Within PBEsol+D3, orthorhombic ordered In0.25Ga0.75As0.5Sb0.5 (Amm2) (at a pressure of 4 GPa) is found to have a mean atomic volume of 25.5 Å^3/atom. Within HSE06, orthorhombic MgHgZnS3 (Imm2) is found to have a mean atomic volume of 22.8 Å^3/atom. Within r2SCAN, tetragonal Pt2MnIn (I4/mmm) is found to have a mean atomic volume of 16.1 Å^3/atom. Within r2SCAN+U, tetragonal Ag3Ni2F7 (I4/mmm) is found to have a mean atomic volume of 12.9 Å^3/atom. Within rev-vdW-DF2, trigonal InSbSSe2 (P3m1) (uniaxial [11-20] strain of -0.5%) is found to have a mean atomic volume of 25.5 Å^3/atom. orthorhombic Ca2Rh3Ir2B4 (Fmmm) was studied in r2SCAN, where its mean atomic volume equals 13.7 Å^3/atom. Within AM05, RbLi3S2 (C2/m) is found to have a mean atomic volume of 20.9 Å^3/atom. Ba4SrCl10 (I4/m) was studied in r2SCAN+rVV10, where its mean atomic volume equals 31.4 Å^3/atom.